Calculated properties

Crystal; Symmetry; Functional; Result
La2Ni4AgSi3; P-4m2, #115; DFT-r2SCAN; ρλ product along the least favorable axis 25.6 ×10⁻¹⁶ Ω m²
Ba3Ga4Ge2; C2/m, #12; DFT-r2SCAN; ρλ product along the least favorable axis 63.6 ×10⁻¹⁶ Ω m²
LaPd4Cu2; I4/mmm, #139; DFT-r2SCAN; ρλ product along the least favorable axis 19.2 ×10⁻¹⁶ Ω m²
CoPtS4; P2/m, #10; r2SCAN+rVV10; ρλ product along the least favorable axis 41.0 ×10⁻¹⁶ Ω m²
Ca3NiCu; P21/m; DFT-r2SCAN; ρλ product along the least favorable axis 36.4 ×10⁻¹⁶ Ω m²
MnPt5; P4/mmm; DFT-r2SCAN; ρλ product along the least favorable axis 18.4 ×10⁻¹⁶ Ω m²
Ba4RhAg; C2/c; DFT-r2SCAN; ρλ product along the least favorable axis 102 ×10⁻¹⁶ Ω m²
HfZrSi; P-62m, #189; DFT-r2SCAN; ρλ product along the least favorable axis 65.6 ×10⁻¹⁶ Ω m²
Y2ScRhGa3Si2; Amm2; DFT-r2SCAN; ρλ product along the least favorable axis 38.4 ×10⁻¹⁶ Ω m²
U3Hf2ZrN6; C2/m, #12; DFT-r2SCAN; "ρλ product along the least favorable axis 17.4 ×10⁻¹⁶ Ω m²; spin polarisation of the current -7 %"
BaRhSiN; P4/nmm, #129; DFT-r2SCAN; ρλ product along the least favorable axis 305 ×10⁻¹⁶ Ω m²
BiCu2Te3; Cc, #9; r2SCAN+rVV10; ρλ product along the least favorable axis 32.1 ×10⁻¹⁶ Ω m²
Sc2InAl; P4/mmm, #123; DFT-r2SCAN; ρλ product along the least favorable axis 18.7 ×10⁻¹⁶ Ω m²
Sr2Mg3Zn4; Cmce, #64; DFT-r2SCAN; ρλ product along the least favorable axis 22.5 ×10⁻¹⁶ Ω m²
ZrZn2Si; P4/mmm, #123; DFT-r2SCAN; ρλ product along the least favorable axis 17.3 ×10⁻¹⁶ Ω m²
Sc6IrAs2; P-62m, #189; DFT-r2SCAN; "ρλ product along the least favorable axis 66.1 ×10⁻¹⁶ Ω m²; spin polarisation of the current 39 %"